| Formula | Space group | Method | Frequency of the highest polar LO mode [cm-1] |
|---|---|---|---|
| Sr₃PtGa₁₀O₂₀ | C2/m | r²SCAN | 848 |
| LiAlCl₄ | P2₁/c | r²SCAN | 554 |
| KYTe₂ | R-3m | r2SCAN and r2SCAN+rVV10 | 197 |
| CsSbO2 | C2/c | r²SCAN | 654 |
| Li₂MnSiO₄ | Pmn2₁ | r2SCAN+U and HSE06 | 1002 |
| BaMnFeF₇ | P2₁/c | r2SCAN+U and HSE06 | 563 |
| AlPS₄ | I-4 | r²SCAN | 580 |
| SrMn2As2 | I4/mmm | r2SCAN and HSE06 | 248 |
| SrCr2(P2O7)2 | P-1 | r2SCAN+U and HSE06 | 1282 |
| Ca₅VN₅ | Pbcm | r²SCAN | 820 |
| AgMoO3F | P21/m | r²SCAN | 1012 |
| Ba₃P₃N₇ | P2/c | r²SCAN | 1150 |